formula	symmetry	system	theory	longest distance from Hf to its first shell of neighbours [Å]	strain normal to the (010) plane [%]
HfTi$_4$N	No. 15	ε$_{biax}$ = +2.4% in the (010) plane	r2SCAN meta-GGA	3.200	-2.100